Computed values

Within DFT-r2SCAN, the (001) surface of Heusler Co2MnGa (Fm-3m) (remark: on the Co side of (001), O next to Co, H to Co and Mn) is found to have a DFT-r2SCAN energy of side-by-side H₂O dissociation products of -1.53 eV.